Calculated properties

When ordered GaP0.8Sb0.2 (space group Cm) is calculated with HSE, the unit cell volume is 437.7 Å³, the number of atoms in the cell is 20 and the volume per atom is 21.88 Å³. When Cr1 Ir2 Zn1 (space group Cmmm) is calculated with GGA-PBEsol, the unit cell volume (8 atoms) is 105.1 Å³ and the volume per atom is 13.13 Å³. We ran r²SCAN on Pu (space group P21/m) and found that its unit cell volume (16 atoms) is 389.6 Å³. When Ni6 Pd1 Pt1 Si8 (space group Pm) is calculated with GGA-PBEsol, the unit cell volume is 201.1 Å³, the number of atoms in the cell is 16 and the volume per atom is 12.57 Å³. We ran GGA-PBEsol on MgCu2O4 (space group Pmna) and found that its unit cell volume is 145.7 Å³, its number of formula units Z is 2 and its volume per atom is 10.41 Å³. When As1 Ga7 P6 (space group R3m) is calculated with GGA-PBE, the unit cell volume (hexagonal axes, 42 atoms) is 892.8 Å³ and the volume per atom is 21.26 Å³. We ran r2SCAN+U on As2 Fe1 O4 (space group P4_2/mbc) and found that its unit cell volume (28 atoms) is 408.8 Å³. We ran GGA-PBEsol on Ge2 S3 Sn1 (space group Cm) (remark: doubtful: it relaxed to a cell whose proportions differ from the given one's by over 8%) and found that its unit cell volume (12 atoms) is 258.7 Å³ and its volume per atom is 21.55 Å³. We ran GGA-PBEsol on Bi1 Na1 O6 Zr2 (space group Pmm2) and found that its unit cell volume is 141.2 Å³, its number of formula units Z is 1 and its volume per atom is 14.12 Å³. We ran GGA-PBEsol on Cr3 Ge2 V3 (space group R32) and found that its unit cell volume (hexagonal axes, 24 atoms) is 293.3 Å³. When CeZnGe (space group P63/mmc) is calculated with SevenNet-l3i5 (machine-learned potential), the unit cell volume (6 atoms) is 132.9 Å³. We ran r²SCAN on S1 Sc2 Si3 (space group Cmcm) and found that its unit cell volume (Z = 4) is 413.3 Å³ and its volume per atom is 17.22 Å³. When Pd3Au3Sn2 (space group R-3m) is calculated with GGA-PBE, the unit cell volume (hexagonal axes) is 434.9 Å³ and the number of atoms in the cell is 24. We ran vdW-DF3-opt2 on Cl1 Rh1 Te1 (space group C2/m) and found that its unit cell volume is 274.7 Å³, its number of atoms in the cell is 12 and its volume per atom is 22.89 Å³. When PrCo4Ni (space group P-6m2) is calculated with r²SCAN, the unit cell volume is 86.04 Å³ and the number of formula units Z is 1. When KNa2Mn2O4 (space group Cmcm) is calculated with PBE+U, the unit cell volume is 573.5 Å³ and the number of atoms in the cell is 36.